crystal & symmetry & case & lab value & functional & electronic specific-heat coefficient γ [mJ/(mol K²)] \\
\hline
alpha-cobalt metal (Co) & P6$_{3}$/mmc, No. 194 & -0.8% uniaxial strain along [1-100] & unstrained Co (P63/mmc): Sommerfeld coefficient = 4.73 mJ/(mol K²) (low-temperature specific heat) & PBEsol+DMFT & 12.29 \\
TiSi2-type titanium digermanide (TiGe2) & - & - & - & PBEsol+DMFT & 2.868 \\